DFT results

compound	space group	functional	result
Sr3LaRuZnO8	Amm2	hybrid DFT (HSE06)	volume of the unit cell 387.6 Å³; number of formula units Z 2
Se2I	C2/m	DFT (LDA)	volume of the unit cell (12 atoms) 349.0 Å³; volume per atom 29.08 Å³
SnSi$_{9}$	I-4	GFN1-xTB (tight binding)	volume of the unit cell 454.0 Å³; number of formula units Z 2
PdNiInSb	Pmn2$_{1}$	DFT (PBEsol)	volume of the unit cell (8 atoms) 142.3 Å³
BeCd$_{3}$S$_{2}$Te$_{2}$	R3m	DFT (r2SCAN)	volume of the unit cell (hexagonal axes) 647.2 Å³; number of atoms in the cell 24; volume per atom 26.97 Å³
TaVMoCu	F-43m	DFT (LDA)	volume of the unit cell (16 atoms) 226.1 Å³
Hf$_{3}$NbCN$_{2}$	I4mm	SG4	volume of the unit cell (Z = 2) 180.8 Å³
MgGe$_{2}$SnO$_{5}$	P3m1	rev-vdW-DF2	volume of the unit cell (9 atoms) 134.6 Å³
Hg$_{3}$Zn$_{3}$S$_{5}$Se	P3m1	DFT (PBEsol)	volume of the unit cell 272.8 Å³; number of atoms in the cell 12
PbSnGePAs	P1	SOGGA	volume of the unit cell 126.6 Å³; number of formula units Z 1
SrAsFeCrO6	R3	PET-OMat-S (machine-learned potential)	volume of the unit cell (hexagonal axes, 30 atoms) 374.8 Å³
Mn$_{3}$Fe	Pmmm	DFT (r2SCAN)	volume of the unit cell 52.92 Å³; number of atoms in the cell 4; volume per atom 13.23 Å³
KNiAlF$_{6}$	Imma	r2SCAN+U	volume of the unit cell (Z = 4) 488.5 Å³
RbCa$_{4}$AsO$_{3}$	P-6m2	DFT (r2SCAN)	volume of the unit cell (9 atoms) 220.3 Å³
ScPt$_{2}$Si$_{2}$	C2/m	DFT (PBEsol)	volume of the unit cell (Z = 2) 162.9 Å³
B4 MgSe	-	DFT (PBE)	volume of the unit cell (Z = 2) 107.7 Å³
Sc$_{2}$TaGe$_{2}$	P4/mbm	DFT (r2SCAN)	volume of the unit cell 185.9 Å³; number of atoms in the cell 10
SrCuSb	P6$_{3}$/mmc	hybrid DFT (HSE06)	volume of the unit cell (6 atoms) 158.1 Å³; volume per atom 26.35 Å³
Mg$_{3}$Ag$_{7}$In$_{2}$	I4/mmm	DFT (r2SCAN)	volume of the unit cell 439.9 Å³; number of formula units Z 2
spinel MnV$_{2}$O$_{4}$	-	r2SCAN+U	volume of the unit cell (56 atoms) 621.0 Å³
RbCa$_{2}$As$_{5}$	Cmc2$_{1}$	r2SCAN+rVV10	volume of the unit cell 821.4 Å³; number of atoms in the cell 32; volume per atom 25.67 Å³
Ba$_{4}$SbI$_{5}$	C2/m	DFT (r2SCAN)	volume of the unit cell 1034 Å³; number of atoms in the cell 20
GeSnO$_{4}$	F-43m	rigid-ion Morse (force field)	volume of the unit cell 592.2 Å³; number of formula units Z 4
LaMnGe	P4/nmm	DFT (PBEsol)	volume of the unit cell (6 atoms) 122.5 Å³
KScTi$_{2}$O$_{6}$	Fm-3m	MACE-MPA-0 (machine-learned potential)	volume of the unit cell 460.9 Å³; number of formula units Z 4; volume per atom 11.52 Å³
HfPtS2Se2	P2/m	PBE+D3(BJ)	volume of the unit cell (Z = 1) 128.5 Å³
CuAs$_{2}$O$_{6}$	P-1	DFT (PBEsol)	volume of the unit cell (9 atoms) 131.7 Å³; volume per atom 14.64 Å³
Sc$_{4}$O$_{4}$TeSe	Cmmm	DFT (r2SCAN)	volume of the unit cell 312.2 Å³; number of formula units Z 2
Ni$_{5}$MgAs	P4/mmm	DFT (PBEsol)	volume of the unit cell 85.64 Å³; number of atoms in the cell 7
InSnSb	F-43m	PET-OMat-S (machine-learned potential)	volume of the unit cell (12 atoms) 404.4 Å³
Ba$_{4}$Nb$_{3}$O$_{10}$	I4/mmm	DFT (r2SCAN)	volume of the unit cell 501.5 Å³; number of formula units Z 2
KAsTeO6	P312	hybrid DFT (HSE06)	volume of the unit cell (Z = 1) 131.9 Å³; volume per atom 14.66 Å³